Calculated properties

Calculations on the complex formed by oxygen at the nitrogen position and magnesium at the silicon position in beta-N4Si3 with HSE06 (remark: the host may rearrange around Mg_Si–O_N(-3)) yield a net spin moment at charge -3 of 0 Bohr magnetons.